[PET-OMAD-S (machine-learned potential)] rhombohedral MgCdZn2S4 (magnesium cadmium zinc sulfide) in R3m: unit-cell volume (hexagonal axes) = 513.1 Å³, number of formula units Z = 3
[SCAN] hexagonal Mg4AsBr5 in P-62m: unit cell volume (10 atoms) = 285.7 Å³, volume per atom = 28.57 Å³
[r²SCAN] monoclinic Ba2SbSnAs in P2_1/m: unit cell volume = 391.9 Å³, number of atoms in the cell = 10
[HSE12] orthorhombic W-Au compound WAu3 in Pmmn: volume of the unit cell (8 atoms) = 133.9 Å³
[PBEsol] CuHgAs in P63mc: cell volume V (6 atoms) = 126.5 Å³
[PBEsol] Ir4CoAl5 in P4/mmm: conventional cell volume = 129.7 Å³, number of atoms in the cell = 10, volume per atom = 12.97 Å³
[r²SCAN] orthorhombic SrIr2O7 (strontium iridium oxide) in Imma: conventional cell volume = 565.2 Å³, number of formula units Z = 4
[r²SCAN+rVV10] ZrSnTe4 in Cmc21: unit-cell volume = 767.8 Å³, number of atoms in the cell = 24
[HSE06] cubic CdO2 in Pa-3: unit cell volume = 150.4 Å³, number of formula units Z = 4
[r²SCAN] rhombohedral Pd3Si4 (palladium silicide) in R-3m: cell volume (hexagonal axes) = 330.8 Å³, number of atoms in the cell = 21, volume per atom = 15.75 Å³
[HSE06] monoclinic Zn9GeF20 in C2/m: conventional cell volume = 728.4 Å³, number of formula units Z = 2
[PBE] orthorhombic Pt-Cu-Al compound PtCu2Al in Cmmm: unit-cell volume = 109.6 Å³, number of atoms in the cell = 8
[HSE06] In3Ga2P2As3 in Cm: volume of the conventional unit cell = 500.5 Å³, number of atoms in the cell = 20
[PBEsol] monoclinic LuInSe2 (lutetium indium selenide) in Cm (remark: doubtful: it relaxed to a cell whose proportions differ from the given one's by over 8%): cell volume V (Z = 2) = 210.2 Å³
[SevenNet-l3i5 (machine-learned potential)] orthorhombic Fe-Pd-Co-Ni compound Fe6Pd8CoNi in Cmmm: unit-cell volume = 438.2 Å³, number of formula units Z = 2
[r²SCANh] orthorhombic K2NiP2 (potassium nickel phosphide) in Cmcm: unit cell volume (Z = 4) = 487.2 Å³, volume per atom = 24.36 Å³
[MS-PBEl] monoclinic Ti-Co-Al compound Ti4Co2Al5 in P2/m: unit-cell volume (11 atoms) = 169.0 Å³, volume per atom = 15.36 Å³
[r²SCAN+rVV10] trigonal Al3SbTe3 in P-3m1: cell volume (14 atoms) = 458.8 Å³, volume per atom = 32.77 Å³
[r²SCAN] monoclinic CdSeO3 in P2_1/c: unit cell volume = 631.6 Å³, number of formula units Z = 8
[PBEsol] cubic Mo-Pd-Ni compound MoPdNi4 in F-43m: cell volume V = 280.6 Å³, number of atoms in the cell = 24
[r²SCAN+rVV10] CsSnBrCl2 in P21/c: unit cell volume = 699.4 Å³, number of formula units Z = 4
[PBE] monoclinic La2MoO6 (lanthanum molybdenum oxide) in C2/c: unit cell volume = 547.2 Å³, number of atoms in the cell = 36
[PBEsol] orthorhombic In2Ga2PSb3 in Amm2: unit cell volume (16 atoms) = 466.8 Å³
[r²SCAN] CoPd5CuGaS2 in I-4m2: volume of the unit cell = 293.2 Å³, number of atoms in the cell = 20, volume per atom = 14.66 Å³